Crystal & Space group & Theory & Result \\
\hline
NiLi$_{2}$P$_{2}$S$_{6}$ & P312 & DFT (r2SCAN) & mean atoms-in-molecules (AIM) charge on Li 0.90 e; mean atoms-in-molecules (AIM) charge on Ni 0.87 e; mean atoms-in-molecules (AIM) charge on P 1.26 e; mean atoms-in-molecules (AIM) charge on S -0.86 e \\
ZrAg$_{2}$F$_{6}$ & C2/c & DFT (r2SCAN) & n-type DOS effective mass 0.60 mₑ; N$_{C}$ (300 K) 1.2e+19 cm^-3; energy difference between the first and second conduction bands 1.44 eV; effective mass (holes) 8.1 mₑ; hole DOS effective mass 11 mₑ; effective density of states in the valence band at 300 K 9.5e+20 cm^-3 \\
SnLa$_{6}$Se$_{3}$S$_{2}$ & C2/m & r²SCAN+rVV10 & plasma frequency 3.13 eV; v$_{F}$,rms 4.83 ×10⁵ m/s; interconnect figure of merit ρλ 25.7 ×10⁻¹⁶ Ω m²; lowest plasma frequency ω$_{p}$ 2.79 eV; max. plasma freq. 3.48 eV; resistivity–mean free path product along the best axis 21.1 ×10⁻¹⁶ Ω m² \\
Cu$_{2}$LuLaO$_{2}$Se$_{2}$ & P4mm & hybrid DFT (HSE06) & lowest optical phonon frequency at Γ (imaginary shown as negative) 47.45 1/cm \\
Zn$_{2}$Sr$_{2}$O$_{2}$SeS & P3m1 & DFT (r2SCAN) & Zn 3d electron count per atom (filled states) 10; band center ε_3d − E$_{VBM}$ of occupied Zn states -5.85 eV; O 2p electron count per atom (filled states) 5.4; band center ε_2p − E$_{VBM}$ of occupied O states -1.69 eV; Se 4p electron count per atom (filled states) 5.3; band center ε_4p − E$_{VBM}$ of occupied Se states -1.99 eV \\
WV & Cmmm & MS-PBEl & density of states N(E) averaged over approximately E$_{F}$ ± 0.2 eV 0.918 states/eV per atom; avg. Fermi velocity v$_{F}$ 4.990 10⁵ m/s \\
C24H22Cu2I2N4 & P-1 & r²SCAN+rVV10 & distance to the convex hull 158 meV atom⁻¹; cohesion energy 4.99 eV/atom; density 2.23 g/cm³; heat of formation with spin-orbit effects included -0.053 eV/atom \\
W$_{2}$VNb$_{6}$ & C2/m & DFT (r2SCAN) & Im ε$_{inter}$ at ħω = 0.5 eV 127; Im ε$_{inter}$ at ħω = 0.75 eV 43; Im ε$_{inter}$ at ħω = 1 eV 23; Im ε$_{inter}$ at ħω = 1.25 eV 20; Im ε$_{inter}$ at ħω = 1.5 eV 21; Im ε$_{inter}$ at ħω = 2 eV 24 \\